Simulation summary

compound & symmetry & method & remark & magnetic moment [μB per formula unit] \\
\hline
F$_{5}$LiRe & P$\bar{1}$, #2 & r²SCAN & - & 0.00 \\
LiNbO3-type InFeO3 & R3c & HSE06 & not the ground state & 5.00 \\